formula; symmetry; case; functional; result
Sr₀.₉Ba₀.₁MoO₄; I4₁/a, #88; random solid solution; DFT-HSE06; band gap from the valence band maximum to the conduction band edge near k = (0.38, 0.36, 1) 5.50 eV
Mg0.9Zn0.1WO4; P2/c; random alloy; DFT-HSE06; "band gap from the valence band maximum to the conduction band edge near k = (0.26, 0.36, −0.25) 5.03 eV; gap from the valence-band maximum to the Γ-point conduction-band edge 5.06 eV; band gap from the valence band maximum to the conduction band edge near k = (0.4, 0.29, 0.11) 5.08 eV; band gap from the valence band maximum to the conduction band edge near k = (0.24, 0.5, 0.39) 5.14 eV; band gap from the valence band maximum to the conduction band edge near k = (0.01, 0.17, 0.28) 5.29 eV"
ZnSn0.25Ge0.75As2; I-42d; random alloy; DFT-HSE06; Eg to the CB edge at the BZ-boundary k-point (0.5, 0.5, 0) 1.30 eV
Bi1.467Sb0.533Te3; R-3m; random alloy; DFT-HSE06; "band gap from the valence band maximum to the conduction band edge near k = (0, 0.07, 1.04) 0.92 eV; Eg to the CB edge at the BZ-boundary k-point (0.5, 0, 0.5) 1.01 eV; band gap from the valence band maximum to the conduction band edge near k = (0.07, 0.07, 0) 1.03 eV; band gap from the valence band maximum to the conduction band edge near k = (0.23, 0, 0.8) 1.11 eV"
ZrTeS; P-3m1; random alloy; DFT-HSE06; band gap from the valence band maximum to the conduction band edge near k = (0, 0.35, 0.33) 0.70 eV
Ca₀.₅Sr₀.₅WO₄; I4₁/a, #88; random solid solution; DFT-HSE06; band gap from the valence band maximum to the conduction band edge near k = (0.36, 0.54, 0) 6.13 eV